| Formula | Space group | Functional | Remark | Result |
|---|---|---|---|---|
| Ti2Rh3Zn | P-3m1 | r²SCAN | elastically unstable | elastic stiffness C11 279 GPa; elastic stiffness C12 182 GPa; elastic stiffness C13 144 GPa; elastic stiffness C33 322 GPa; elastic stiffness C44 17.3 GPa; elastic stiffness C14 49.2 GPa |
| orthorhombic BaPtSr3 | No. 36 | r2SCAN+rVV10 | - | elastic stiffness C11 35.1 GPa; elastic stiffness C12 7.1 GPa; elastic stiffness C13 10.3 GPa; elastic stiffness C22 26.9 GPa; elastic stiffness C23 6.1 GPa; elastic stiffness C33 31.3 GPa |
| triclinic C20H24Mo2N2O8 | No. 2 | r2SCAN+rVV10 | - | elastic stiffness C11 23.4 GPa; elastic stiffness C12 12.4 GPa; elastic stiffness C13 13.9 GPa; elastic stiffness C22 19.8 GPa; elastic stiffness C23 9.0 GPa; elastic stiffness C33 19.3 GPa |
| monoclinic barium titanium sulfide | No. 11 | r2SCAN+rVV10 | - | elastic stiffness C46 -5.1 GPa |
| Ca3PbF2 | Cmcm | r²SCAN | - | elastic stiffness C11 72.4 GPa; elastic stiffness C12 27.1 GPa; elastic stiffness C13 27.6 GPa; elastic stiffness C22 64.4 GPa; elastic stiffness C23 28.2 GPa; elastic stiffness C33 92.4 GPa |
| cubic Mg3Rh2Si | No. 227 | r²SCAN | - | elastic stiffness C11 192 GPa; elastic stiffness C12 74.2 GPa; elastic stiffness C44 57.8 GPa |
| tetragonal CuNbNiZn | No. 99 | r²SCAN | - | elastic stiffness C11 234 GPa; elastic stiffness C12 118 GPa; elastic stiffness C13 153 GPa; elastic stiffness C33 193 GPa; elastic stiffness C44 115 GPa; elastic stiffness C66 53.4 GPa |
| monoclinic dibarium trisilicate | No. 4 | r²SCAN | - | elastic stiffness C11 97.7 GPa; elastic stiffness C12 36.9 GPa; elastic stiffness C13 53.6 GPa; elastic stiffness C22 106 GPa; elastic stiffness C23 32.2 GPa; elastic stiffness C33 117 GPa |